Calculated properties

Ti₅Al₃ (I4/mcm, no. 140), keeping the Zr₅Al₃ lattice by PBEsol+DMFT → electronic specific-heat coefficient γ 56.584 mJ/(mol K²)
NbS (P-6m2, no. 187) by PBEsol+DMFT → electronic specific-heat coefficient γ 3.714 mJ/(mol K²)
ordered RuAl₀.₇₅In₂.₂₅ (P1, no. 1) by PBEsol+DMFT → electronic specific-heat coefficient γ 0.356 mJ/(mol K²)
Zr6CuGaGe (P-6) by PBEsol+DMFT → electronic specific-heat coefficient γ 24.381 mJ/(mol K²)
TiNbWAl (P4mm, no. 99), (110) surface, 4.6 Å thick film by PBEsol+DMFT → electronic specific-heat coefficient γ 10.880 mJ/(mol K²)
LaCo₂ (P6/mmm, no. 191), (11-20) surface, 3.9 Å thick film by PBEsol+DMFT → electronic specific-heat coefficient γ 44.16 mJ/(mol K²)
PtNiCu₂ (Pmm2, no. 25) by PBEsol+DMFT → electronic specific-heat coefficient γ 17.256 mJ/(mol K²)
Fe₃Mo₃Ge₂ (R32, no. 155) by PBEsol+DMFT → electronic specific-heat coefficient γ 42.504 mJ/(mol K²)
Ca2RuCuZn6 (C2/m) by PBEsol+DMFT → electronic specific-heat coefficient γ 13.01 mJ/(mol K²)
Co₆In₅Al (Cmmm, no. 65) by PBEsol+DMFT → electronic specific-heat coefficient γ 50.03 mJ/(mol K²)
TaW4Ti (Cmm2) by PBEsol+DMFT → electronic specific-heat coefficient γ 14.532 mJ/(mol K²)
NiIn2 (Fm-3m), on the lattice of PdIn2 by PBEsol+DMFT → electronic specific-heat coefficient γ 4.227 mJ/(mol K²)
Fe₃Ni₃Zn₂C₂ (Fmmm, no. 69) by PBEsol+DMFT → electronic specific-heat coefficient γ 116.7 mJ/(mol K²)
CuO₂Br (R-3m, no. 166), (11-20) surface, 6.3 Å thick film by PBEsol+DMFT → electronic specific-heat coefficient γ 9.724 mJ/(mol K²)
Mo₂Ir₃Co₃ (Pm, no. 6), +1% [100] uniaxial strain by PBEsol+DMFT → electronic specific-heat coefficient γ 29.856 mJ/(mol K²)
ordered RhAl₀.₅In₀.₅ (Fm-3m, no. 225), 1/1 SL by PBEsol+DMFT → electronic specific-heat coefficient γ 2.522 mJ/(mol K²)
VGa₃ (I4/mmm, no. 139) by PBEsol+DMFT → electronic specific-heat coefficient γ 3.624 mJ/(mol K²)
PtCo3Ni (R3m), +1.5% uniaxial strain along [010], other dimensions held by PBEsol+DMFT → electronic specific-heat coefficient γ 76.50 mJ/(mol K²)
IrNi₂InB (P4/mmm, no. 123) by PBEsol+DMFT → electronic specific-heat coefficient γ 7.620 mJ/(mol K²)
CaRhCoP₂ (I-4m2, no. 119), +1.5% equibiaxial strain in (100) by PBEsol+DMFT → electronic specific-heat coefficient γ 10.300 mJ/(mol K²)
Ta2MnFe (P4/mmm), (110) surface, 4.3 Å film by PBEsol+DMFT → electronic specific-heat coefficient γ 21.052 mJ/(mol K²)
WV₂N (C2/m, no. 12) by PBEsol+DMFT → electronic specific-heat coefficient γ 8.788 mJ/(mol K²)
Zn₅NiSe₈ (F-43m, no. 216) by PBEsol+DMFT → electronic specific-heat coefficient γ 32.12 mJ/(mol K²)
VAu₂ (P6/mmm, no. 191) by PBEsol+DMFT (remark: not the ground state) → electronic specific-heat coefficient γ 16.446 mJ/(mol K²)